Within DFT (PBEsol), tetragonal InSbSe2 in P4/mmm is found to have a cell volume V of 100.9 Å³ and a number of atoms in the cell of 4.
tetragonal F8GeRe in P4/mmm was studied in DFT (r2SCAN), where its volume of the conventional unit cell equals 122.0 Å³ and its number of atoms in the cell equals 10.